Crystal  Symmetry  Case  Method  Remark  Result
PtCu₄Zn₅  P4/mmm  -  r2SCAN  -  formation energy per atom -0.20 eV per atom
CoSb2O6  P42/mnm  -  r2SCAN+D4  -  formation energy per atom -1.57 eV per atom
P-3m1 BaMg2As2(0001) on Fddd Sc2Se3(001)  -  -  r2SCAN+rVV10 with HSE06 band edges  -  valence band step from Sc₂Se₃ to BaMg₂As₂ 0.32 eV; conduction band step from Sc₂Se₃ to BaMg₂As₂ 0.65 eV
Ga2BiSb  P-4m2  -  HSE06  -  calculated Eg (with SOC) 0.00 eV
ZrN(100) contact to ML SnSe₂  -  -  r2SCAN+rVV10  the sheet didn't stay whole  work of separation without relaxation 2.24 J m⁻²; interlayer distance 2.68 angstrom; WF of the contact 2.22 eV; vacuum level change (sheet-covered minus bare surface) 2.76 eV
R-3m CuGaO₂(01-12) grown on F-43m ZnSe(110)  -  -  r2SCAN+rVV10 with HSE06 band edges  -  valence band step from ZnSe to CuGaO₂ -0.236 eV; conduction band step from ZnSe to CuGaO₂ -0.137 eV
amorphous Hf₂₅.₆Zr₆.₁Y₂O₆₆.₃  -  -  r2SCAN+rVV10  a learned potential made the glass  mass density (ρ) 8.562 g/cm^3; Young's modulus 150.740 GPa; average cation coordination 6.403; average bond length d_avg 2.121 angstrom; ΔEf -3.723 eV per atom
K₃AsSe₃  P2₁3  -  r2SCAN+rVV10  -  bulk elastic modulus 17 GPa
RhZn3  I4/mmm  -  r2SCAN  -  G 48.8 GPa; Young's modulus 132 GPa; Poisson coefficient 0.35; calculated density 9.22 g/cm^3; incompressibility K 150 GPa; elastic anisotropy index Aᵁ 3.6
PdCu₂Au₆  C2/m  -  r2SCAN  -  G 29.3 GPa; Young's modulus 82.7 GPa; Poisson coefficient 0.41; calculated density 16.4 g/cm^3; incompressibility K 158 GPa; elastic anisotropy index Aᵁ 1.8
Cu₂MnSb  P4/mmm  -  r2SCAN  -  resistivity × MFP, worst axis 17.1 ×10⁻¹⁶ Ω m²
Ni₃Pd₂ (0001) surface  R-3m  top layer Pd, then Ni  r2SCAN  -  isotropic part of the surface stress tensor (positive for tension) 1.8 N/m
Ti₃AlC  Pm-3m  -  r2SCAN+DMFT at 600 K with a fixed double counting  -  magnetic-ion contribution to the states at the poorer edge of the DMFT gap (0 if there is no gap or a wide band sets it) 0.00 %
Pd₅GeP  P4/mmm  -  r2SCAN  -  imaginary part of the interband dielectric function at 3 eV 12; imaginary part of the interband dielectric function at 5 eV 6.6
Ag₆Cu₆Sb₄TeSe₁₂  I-43m  -  HSE06  -  calculated electronic band gap 0.00 eV
LaNi₄Ge₂  I4/mcm  -  r2SCAN  -  hyperbolic bandwidth 0.00 eV; average interband ε₂ between 800 and 2500 nm 31
K2NpSnBr8  P2/m  -  r2SCAN+U  -  on-site magnetic moment m_Np 3.00 Bohr magnetons
Ti₄In₂C  I4₁/amd  -  r2SCAN  -  titanium 3d occupation number per atom 2.9; Ti 3d-band center vs. EF (occupied states) -1.89 eV; indium 5s occupation number per atom 1.2; In 5s-band center vs. EF (occupied states) -6.40 eV; indium 5p occupation number per atom 2.6; In 5p-band center vs. EF (occupied states) -2.77 eV
SrSn₃  P4mm  -  r2SCAN  -  average Bader charge of Sr 1.34 e; average Bader charge of Sn -0.45 e
Nd3AgSiSe7  P63  at 300 K  r2SCAN+rVV10  -  median free path ℓ of the phonons that carry heat 23 nm; median group speed of heat-conducting phonon modes 2.0 km s⁻¹; median phonon scattering time for heat-carrying modes 13 ps
Ba₂Nb₆O₁₅(TeO₃)₂ (20-1) surface  C2/m  top layer a half-occupied layer of O, then O  r2SCAN  -  surface energy σ 0.73 J m⁻²
Y₆SnTe₂Se₃  C2/m  -  r2SCAN+rVV10  -  yttrium 4d occupation number per atom 2.1; tin 5s occupation number per atom 1.3; Sn 5s-band center vs. EF (occupied states) -7.74 eV; tin 5p occupation number per atom 3.3; Sn 5p-band center vs. EF (occupied states) -2.01 eV; tellurium 5s occupation number per atom 1.6
zirconium ditelluride  P6₃mc  -  LDA  -  atomic volume 28.1 Å³ per atom
NdNiIn  P-62m  -  r2SCAN  -  L* 80; a* coordinate in CIELAB color space 1; colour coordinate b* 3; chroma (C*ab) 3